CsC2AsH6Se2 (space group C2/c) | r²SCAN | maximum polar-mode LO frequency ωLO 3131 cm^-1
CsReOF6 (space group P21/c) | r²SCAN | static dielectric constant ε0 6.1
trigonal CaMnWO6 (space group P312, no. 149) | BEEF-vdW | magnetization M 0.33 Bohr magnetons per atom
stannite copper manganese tin selenide | r²SCAN | shear modulus G 21.7 GPa | Young's modulus (Y) 58.1 GPa | Poisson ratio (ν) 0.34 | mass per unit volume 5.40 g/cc | incompressibility K 60.6 GPa | universal anisotropy index A^U 0.94 [experiment: density 5.42 g/cm³ (tetragonal, X-ray density)]
Cr (110)/PdSe2 monolayer | r2SCAN+rVV10 with HSE06 band edges (remark: the sheet didn't stay whole; this method failed a lab check: a barrier's change between two contacts, against spectra) | electron Schottky barrier 1.123 eV | hole Schottky barrier 1.122 eV
orthorhombic Nb14WPt (space group Cmmm, no. 65) | r²SCAN | (ρλ)_max (worst transport axis) 10.6 ×10⁻¹⁶ Ω m²
orthorhombic TaCoSi (space group Pnma, no. 62) | r2SCAN + spin-orbit coupling (remark: The undoped crystal's own electrons and holes change the coefficient by 10 μV/K or more up to 10²¹ per cm³ at 300 K, up to 10²¹ at 600 K and up to 10²¹ at 900 K, and the second set's often at heavier doping and lower temperature too. Those values, of which some even have their sign reversed, hang on the overlap, and on giving electrons and holes the same relaxation time. HSE06 gives these bands no gap) | S (undoped, 300 K) 8 uV/K | S (undoped, 600 K) -2 uV/K | S (undoped, 900 K) -8 uV/K
orthorhombic TiRhSi (space group Pnma, no. 62) | r²SCAN | bulk elastic modulus 202 GPa
NdCu3Fe4O12 (space group Im-3) | r2SCAN+U | mass per unit volume 6.14 g/cc | decomposition energy (negative if stable) 21 meV/atom
ZnGeP2 (101) [I-42d] on a BaTiO3 (11-20) [R3m] substrate | r2SCAN+rVV10 | work of separation (WoS) 0.94 J m-2 | minimum interfacial distance 1.92 Å | dipole potential step across the interface 0.99 eV
orthorhombic Ho3GaO6 (space group Cmc21, no. 36) | r²SCAN | rms displacement of Ho along the a axis at 298 K 0.062 Å | rms displacement of Ho along the b axis at 298 K 0.064 Å | root-mean-square displacement of holmium along the c axis at 298 K 0.061 Å | rms displacement of Ga along the a axis at 298 K 0.073 Å | rms displacement of Ga along the b axis at 298 K 0.066 Å | root-mean-square displacement of gallium along the c axis at 298 K 0.057 Å
hexagonal V4GaSnN2 (space group P-6m2, no. 187) | r²SCAN | stiffness coefficient c11 191 GPa | stiffness coefficient c12 78.4 GPa | stiffness coefficient c13 80.7 GPa | stiffness coefficient c33 247 GPa | stiffness coefficient c44 81.4 GPa
rhombohedral Sr3Nb2O8 (space group R-3m, no. 166) | r²SCAN | electron effective mass mn* (density of states) 0.46 m0 | NC (300 K) 7.8e+18 per cm³ | E_CB2 − E_CB1 0.43 eV | valence-band hole effective mass 3.0 m0 | density-of-states mass md* for holes 9.6 m0 | Nv at 300 K 7.5e+20 per cm³
trigonal BaCu2GeS4 (space group P3121, no. 152) | r2SCAN+D4 | formation energy -0.97 eV per atom
orthorhombic CGe3Si6 (space group Imm2, no. 44) | PET-OMAD-S (machine-learned potential) | lowest optical-branch frequency at the BZ center (negative for an imaginary mode) 73.67 cm^-1
rhombohedral SrRh12B6 (space group R-3m, no. 166) | r²SCAN | nearest-neighbour Rh–B distance 2.21 Å | nearest-neighbour Sr–Rh distance 3.33 Å
Cu2CdSiTe4 (103) [I-42m] on a WS2 (0001) [P63/mmc] substrate | r2SCAN+rVV10 | work of separation (WoS) 0.233 J m-2 | minimum interfacial distance 2.30 Å | dipole potential step across the interface 0.271 eV
tetragonal Li2CaGeO4 (lithium calcium germanate) (space group I-42m, no. 121), (101) face, half a layer of Ca termination above O, from the bulk band edges | HSE | surface electron affinity -0.21 eV
tetragonal LaVO4 (space group I41/amd) | r²SCAN | me* in the ab plane 1.4 m0 | c-axis electron effective mass 1.1 m0
A15 vanadium-gallium, +1.5% (001) biaxial strain | PET-MAD-S 1.6 (machine-learned potential) | E_strained − E_unstrained 3.580 meV/atom | mean biaxial stress (tension positive) 2.839 GPa
hexagonal YN (yttrium nitride) (space group P63/mmc, no. 194), conduction-band electrons | HSE06 + spin-orbit coupling | Seebeck coefficient α for a doping density of 1e+18/cm³ at 300 K -439 uV/K | Seebeck coefficient α for a doping density of 1e+19/cm³ at 300 K -246 uV/K | Seebeck coefficient α for a doping density of 1e+20/cm³ at 300 K -88 uV/K | Seebeck coefficient α for a doping density of 1e+21/cm³ at 300 K -21 uV/K
hexagonal DyPdSb (space group P63mc, no. 186) | r2SCAN + spin-orbit coupling (remark: The undoped crystal's own electrons and holes change the coefficient by 10 μV/K or more up to 10²⁰ per cm³ at 300 K, up to 10²⁰ at 600 K and up to 10²⁰ at 900 K, and the second set's often at heavier doping and lower temperature too. Those values, of which some even have their sign reversed, hang on the overlap, and on giving electrons and holes the same relaxation time. In the DFT code and without spin-orbit coupling, HSE06 gives these bands no gap) | electrical conductivity per relaxation time σ/τ of the undoped material at 300 K 22 ×10¹⁸ per Ω m s | electrical conductivity per relaxation time σ/τ of the undoped material at 600 K 26 ×10¹⁸ per Ω m s | electrical conductivity per relaxation time σ/τ of the undoped material at 900 K 30 ×10¹⁸ per Ω m s
monoclinic CoC2O4·2H2O | r2SCAN+U+rVV10 | stiffness coefficient c46 -1.2 GPa
C5H6N4O3 (space group P21/c) | r2SCAN+rVV10 shifted to the HSE06 gap | refractive index in the long-wavelength limit 1.81 | high-frequency dielectric constant ε∞ 3.27 | refractive index at a wavelength of 589 nm 1.86 | birefringence Δn at long wavelengths 0.148 | optical birefringence at 589 nm 0.170 | Abbe number (νd) 18
tetragonal Sr4ZnCdSn4O2S12 (space group P-4, no. 81) | MACE-MPA-0 (machine-learned potential) | lowest optical-branch frequency at the BZ center (negative for an imaginary mode) 51.69 cm^-1
rhombohedral NaAuH2 (space group R-3m, no. 166) | r²SCAN | ∂Eg/∂p -181 meV/GPa | calculated dE_g/d ln V 3.75 eV | calculated V(∂Eg^dir/∂V) 3.76 eV | incompressibility K 20.8 GPa
orthorhombic Sr3SiO (space group Imma, no. 74) | r2SCAN+rVV10 | c-axis hole mass mh,c 0.16 m0 | mh* along a 0.19 m0 | effective mass of holes in the b direction 0.26 m0
orthorhombic P4ON6 (space group Pnnm, no. 58) | r2SCAN + spin-orbit coupling | VB spin splitting 0.00 meV | k-linear spin-splitting coefficient of the valence band 0.00 eV Å | spin-splitting energy ΔE (CB) 0.00 meV | spin-splitting strength α in the conduction band 0.00 eV Å
orthorhombic Mn5Co3 (space group Cmmm, no. 65) | r²SCAN | unscreened Drude plasma frequency ħω_p 2.55 eV | minimum Drude plasma frequency over polarization directions 2.48 eV | lowest plasmon energy 8.74 eV | solar absorptance of an opaque sample 43 % | VLT (10 nm film) 21 % | spectral width of the hyperbolic regime 0.00 eV
trigonal ordered Hg0.25Zn0.75S (space group P3m1, no. 156) | GGA-PBEsol (remark: doubtful) | static dielectric constant ε0 11.3
marcasite iron ditelluride, Br-on-Te substitution (Br_{Te}), at the defect's most favorable μ limit | r2SCAN with HSE06 band edges | ΔEf(q = +1) with the Fermi energy at the VBM 1.40 eV | ΔEf(q = 0) with the Fermi energy at the VBM 1.73 eV | ΔEf(q = -1) with the Fermi energy at the VBM 2.52 eV
monoclinic Rb2K3InBr6 (space group C2/m, no. 12) | r2SCAN+rVV10 | hole effective mass at 22° from [10−1] 3.2 m0 | hole effective mass at 20° from [101] 5.6 m0 | effective mass of holes in the b direction 7.2 m0